With r2SCAN+rVV10 with HSE06 band edges, we obtain for a Sb_Ge center in Ag₂CdGeTe₃Se in Cm, no. 8 a trap level Et − Ev (+/0) of 0.39 eV, a trap depth Ec − Et (+/0) of 0.25 eV, a trap level Et − Ev (0/-) of 0.64 eV and a trap depth Ec − Et (0/-) of 0.00 eV.

Calculations on the Ge_Si-Crᵢ associate in diamond cubic Si with DFT-r2SCAN yield a complex binding energy (Ge_Si⁰ + Crᵢ⁺ → (Ge_Si–Crᵢ)⁺, > 0 is attractive) of -0.03 eV.

Calculations on Sr₂ZnUS₅ in Cmc2₁, no. 36 with DFT-r2SCAN yield a 3d orbital population per Zn atom (occupied states) of 10, a centre of gravity of the occupied Zn 3d states with respect to the top of the valence band of -7.40 eV, a 6d orbital population per U atom (occupied states) of 2.4, a 5f orbital population per U atom (occupied states) of 2.9, a centre of gravity of the occupied U 5f states with respect to the top of the valence band of -1.20 eV and a 3p orbital population per S atom (occupied states) of 5.0.

Calculations on FrMg₄Bi₂Sb in P4/mmm, no. 123 with r2SCAN+rVV10 yield a density of states effective mass for electrons of 0.47 mₑ, a Nc at 300 K of 8.1e+18 per cm³, an energy separation to the next conduction band of 0.00 eV, a hole effective mass mh* of 0.93 mₑ, a density-of-states mass md* for holes of 2.6 mₑ and a hole effective density of states (Nv) at 300 K of 1e+20 per cm³.

With DFT-r2SCAN, we obtain for Bi₂S₅ in C2, no. 5 a formation enthalpy of -0.28 eV per atom.

With DFT-r2SCAN, we obtain for CrB-type WB a ħΩ_p of 7.4 eV, an rms Fermi velocity √⟨v_F²⟩ of 0.76 ×10⁶ m/s, an electronic density of states N(EF) for both spin directions of 0.38 per eV per atom, an electron–phonon coupling constant λ of 0.67, an electron–phonon transport coupling constant λtr of 0.70 and an energy below which phonons contribute 50% of the transport coupling constant λtr of 19 meV.

Calculations on Mn₂ScInO₆ in R3, no. 146 with r2SCAN + spin-orbit coupling yield a spin magnetisation of 0.83 T.

With DFT-r2SCAN, we obtain for Cu₂FeGa in P4/mmm, no. 123 a real permittivity ε′ at 633 nm of -14 and a dielectric loss factor ε″ at 633 nm wavelength of 37.

With r2SCAN+rVV10 shifted to the HSE06 gap, we obtain for SnAs₂Se₄ in R3̄m, no. 166 a theoretical onset energy in excess of the band gap Eg of 0.27 eV, a direct absorption edge (α = 10 μm⁻¹) of 0.99 eV, an α at 589 nm (direct transitions only) of 94 per μm and an ideal solar conversion efficiency of a 0.5 micron thick PV cell without phonon-assisted absorption of 15.1 %.

Calculations on C₁₀H₈O₄N₆ in P1̄, no. 2 with r2SCAN+rVV10 yield a 2p orbital population per C atom (occupied states) of 2.5, a centre of gravity of the occupied C 2p states with respect to the top of the valence band of -5.64 eV, a 1s orbital population per H atom (occupied states) of 0.7, a centre of gravity of the occupied H 1s states with respect to the top of the valence band of -5.59 eV, a 2p orbital population per O atom (occupied states) of 4.5 and a centre of gravity of the occupied O 2p states with respect to the top of the valence band of -4.56 eV.

With r2SCAN+rVV10, we obtain for Cr₂SbTe₆ in P3̄1m, no. 162 a net magnetization of 0.00 μB/atom.

Calculations on TlHgI in P4/nmm, no. 129 with r2SCAN+rVV10 yield an effective hole mass parallel to the ab plane of 0.22 mₑ.